{"compound": "Sr₃Co₂NbO₉", "space_group": "C2", "method": "r2SCAN+U and HSE06", "elastic constant (C11) [GPa]": 264, "elastic constant (C12) [GPa]": 80.1, "elastic constant (C13) [GPa]": 79.9, "elastic constant (C22) [GPa]": 257, "elastic constant (C23) [GPa]": 81.6, "elastic constant (C33) [GPa]": 276}
{"compound": "CaZr(SO₄)₃", "space_group": "R3c", "method": "DFT-r2SCAN", "elastic constant (C11) [GPa]": 98.8, "elastic constant (C12) [GPa]": 50.3, "elastic constant (C13) [GPa]": 69.1, "elastic constant (C33) [GPa]": 73.1, "elastic constant (C44) [GPa]": 43.0, "elastic constant (C14) [GPa]": -17.2}
{"compound": "Ni₃PtO₂(BO₃)₂", "space_group": "C2/m", "method": "r2SCAN+U", "elastic constant (C44) [GPa]": 57.4, "elastic constant (C55) [GPa]": 97.8, "elastic constant (C66) [GPa]": 45.0, "elastic constant (C15) [GPa]": -12.5, "elastic constant (C25) [GPa]": -12.3, "elastic constant (C35) [GPa]": 9.8}
{"compound": "GeNb₂O₆", "space_group": "R3", "method": "DFT-r2SCAN", "elastic constant (C11) [GPa]": 162, "elastic constant (C12) [GPa]": 71.6, "elastic constant (C13) [GPa]": 7.8, "elastic constant (C33) [GPa]": 114, "elastic constant (C44) [GPa]": 38.9, "elastic constant (C14) [GPa]": 2.3}
{"compound": "boron diselenide (BSe₂)", "space_group": "P2₁/c", "method": "r2SCAN+rVV10", "elastic constant (C46) [GPa]": 1.4}
{"compound": "Ca₂YPt₃", "space_group": "Cmmm", "method": "DFT-r2SCAN", "elastic constant (C11) [GPa]": 138, "elastic constant (C12) [GPa]": 60.5, "elastic constant (C13) [GPa]": 60.7, "elastic constant (C22) [GPa]": 133, "elastic constant (C23) [GPa]": 60.2, "elastic constant (C33) [GPa]": 130}
{"compound": "La4Bi2SbAs", "space_group": "P2/m", "method": "r2SCAN+rVV10", "elastic constant (C11) [GPa]": 101, "elastic constant (C12) [GPa]": 30.4, "elastic constant (C13) [GPa]": 43.0, "elastic constant (C22) [GPa]": 100, "elastic constant (C23) [GPa]": 43.2, "elastic constant (C33) [GPa]": 88.0}
{"compound": "ScRhPtCu", "space_group": "Pmmm", "method": "DFT-r2SCAN", "elastic constant (C11) [GPa]": 250, "elastic constant (C12) [GPa]": 146, "elastic constant (C13) [GPa]": 146, "elastic constant (C22) [GPa]": 250, "elastic constant (C23) [GPa]": 141, "elastic constant (C33) [GPa]": 259}
{"compound": "YZrGe", "space_group": "I4/mmm", "method": "DFT-r2SCAN", "elastic constant (C11) [GPa]": 105, "elastic constant (C12) [GPa]": 58.5, "elastic constant (C13) [GPa]": 59.5, "elastic constant (C33) [GPa]": 169, "elastic constant (C44) [GPa]": 56.5, "elastic constant (C66) [GPa]": 49.8}
{"compound": "Y₂RhCu₂", "space_group": "C2/m", "method": "DFT-r2SCAN", "elastic constant (C44) [GPa]": 37.9, "elastic constant (C55) [GPa]": 29.7, "elastic constant (C66) [GPa]": 33.4, "elastic constant (C15) [GPa]": 7.8, "elastic constant (C25) [GPa]": 15.4, "elastic constant (C35) [GPa]": -2.1}
{"compound": "Cs₂Mn(SO₄)₂·6H₂O", "space_group": "P2₁/c", "method": "r2SCAN+U", "elastic constant (C44) [GPa]": 8.4, "elastic constant (C55) [GPa]": 12.5, "elastic constant (C66) [GPa]": 5.1, "elastic constant (C15) [GPa]": -5.9, "elastic constant (C25) [GPa]": 0.4, "elastic constant (C35) [GPa]": -4.1}
{"compound": "Y₆Ni₂Zn", "space_group": "Immm", "method": "DFT-r2SCAN", "elastic constant (C11) [GPa]": 91.6, "elastic constant (C12) [GPa]": 38.6, "elastic constant (C13) [GPa]": 47.8, "elastic constant (C22) [GPa]": 100, "elastic constant (C23) [GPa]": 33.3, "elastic constant (C33) [GPa]": 96.8}
{"compound": "Mo₃PtN", "space_group": "Pm3̄m", "method": "DFT-r2SCAN", "elastic constant (C11) [GPa]": 590, "elastic constant (C12) [GPa]": 158, "elastic constant (C44) [GPa]": 129}
{"compound": "CaMg₅Rh₂", "space_group": "Immm", "method": "DFT-r2SCAN", "elastic constant (C44) [GPa]": 9.7, "elastic constant (C55) [GPa]": 32.3, "elastic constant (C66) [GPa]": 36.7}
{"compound": "MgPd₄Sn₃", "space_group": "I4/mmm", "method": "DFT-r2SCAN", "elastic constant (C11) [GPa]": 161, "elastic constant (C12) [GPa]": 90.9, "elastic constant (C13) [GPa]": 105, "elastic constant (C33) [GPa]": 145, "elastic constant (C44) [GPa]": 26.5, "elastic constant (C66) [GPa]": 18.4}
{"compound": "Y₅Sc₄Al₄", "space_group": "C2/m", "method": "DFT-r2SCAN", "elastic constant (C44) [GPa]": 48.3, "elastic constant (C55) [GPa]": 21.1, "elastic constant (C66) [GPa]": 49.0, "elastic constant (C15) [GPa]": 8.1, "elastic constant (C25) [GPa]": -7.8, "elastic constant (C35) [GPa]": 7.9}